BiPtS (P2$_{1}$3); Boltzmann equation in r2SCAN (remark: without scattering by electrons; metallic, and in good metals electrons carry most of the heat; the lattice part leaves out scattering by electrons, so may be too high); ratio of the best direction's lattice thermal conductivity to the worst's at 300 K by the Boltzmann equation in r2SCAN: 1.00; lattice thermal conductivity in its worst direction at 300 K by the Boltzmann equation in r2SCAN: 2.16 W/(m K); mean lattice thermal conductivity at 300 K by the Boltzmann equation in r2SCAN: 2.16 W/(m K)